* Ba4CaTe5 (space group I4/mmm), +1.6% biaxial strain in the (110) plane: DFT-HSE06 lowest optical phonon at the zone centre (negative if imaginary) 21.91 cm⁻¹
* InGa3As2Sb2 (space group R3m), on the lattice of InAl3As2Sb2: DFT-PBEsol lowest optical phonon at the zone centre (negative if imaginary) 35.85 cm⁻¹
* trigonal In3Cu2Ni6Pd (space group P3m1): PET-OMat-S (machine-learned potential) lowest optical phonon at the zone centre (negative if imaginary) 37.88 cm⁻¹
* orthorhombic Ga5PN3Sb (space group Imm2): DFT-PBEsol lowest optical phonon at the zone centre (negative if imaginary) 23.28 cm⁻¹
* trigonal Al2Fe3Ge (space group P-3m1): PET-OMat-S (machine-learned potential) lowest optical phonon at the zone centre (negative if imaginary) 169.6 cm⁻¹
* rhombohedral MoB3 (space group R-3m): DFT-HSE06 lowest optical phonon at the zone centre (negative if imaginary) 266.9 cm⁻¹
* Y6LuScO2 (space group Fm-3m): DFT-r2SCAN lowest optical phonon at the zone centre (negative if imaginary) 49.25 cm⁻¹
* Sc2S3 (space group C2/m): DFT-HSE06 lowest optical phonon at the zone centre (negative if imaginary) 82.56 cm⁻¹
* orthorhombic AlGaAsSb (space group Pmm2), (001) biaxial strain, ε = -1.5%: DFT-PBEsol lowest optical phonon at the zone centre (negative if imaginary) 61.40 cm⁻¹, mean lattice thermal conductivity at 300 K 29.25 W/(m K), mean lattice thermal conductivity at 300 K with a single isotope of each element 29.71 W/(m K)
* HfNbCr4 (space group F-43m), -1.5% biaxial strain in the (110) plane: MACE-MPA-0 (machine-learned potential) lowest optical phonon at the zone centre (negative if imaginary) 137.3 cm⁻¹
* α-Ga4GeO8: DFT-r2SCAN lowest optical phonon at the zone centre (negative if imaginary) 109.9 cm⁻¹, mean electronic relative permittivity 3.620, long-wavelength refractive index (mean over directions) 1.903
* monoclinic GaAl2B2P5 (space group Cm), +4.5% strain along the [010] axis, no transverse cell relaxation: PET-OMAD-S (machine-learned potential) lowest optical phonon at the zone centre (negative if imaginary) 103.8 cm⁻¹